HfNb11(010) surface (space group Cmmm), 13.9 Å film by PBEsol+DMFT → largest lasting moment of a d shell in the paramagnet 0.196 μB, largest instantaneous moment of a d shell 1.798 μB, mass enhancement of the quasiparticles 1.131
GaVO4 (space group Cmcm) by PBEsol+DMFT → largest lasting moment of a d shell in the paramagnet 0.000 μB, largest instantaneous moment of a d shell 1.473 μB